Computed values

compound	symmetry	functional	result
SiGe	P-3m1	LDA	unit-cell volume (8 atoms) 164.6 Å³; volume per atom 20.57 Å³
PdCu2Ga	P4/mmm	PBEsol	unit-cell volume (4 atoms) 51.30 Å³
CeThO4	R-3m	r2SCAN+rVV10	unit-cell volume (hexagonal axes, 18 atoms) 250.7 Å³; volume per atom 13.93 Å³
calcium sulfate	I4_1/a	r2SCAN	unit-cell volume (Z = 4) 273.6 Å³
InGeP	R3m	PET-OMat-S (machine-learned potential)	unit-cell volume (hexagonal axes, Z = 3) 214.0 Å³
RbBeP	P-6m2	LDA	unit-cell volume (3 atoms) 62.93 Å³
Rh2Ga2Sn	P-3m1	vdW-DF3-opt1	unit-cell volume (5 atoms) 85.34 Å³
KAsF6	R-3	r2SCAN	unit-cell volume (hexagonal axes, Z = 3) 331.0 Å³
LiSr2Fe2N3	C2/c	PBE	unit-cell volume (Z = 4) 484.8 Å³
MgCd5S4Se2	Cm	AM05	unit-cell volume (Z = 2) 623.9 Å³
WAl2	Cmcm	r2SCAN	unit-cell volume (Z = 4) 180.0 Å³
GaAlAs2	Pmc2_1	PET-OMAD-S (machine-learned potential)	unit-cell volume 182.6 Å³; number of formula units Z 2; volume per atom 22.83 Å³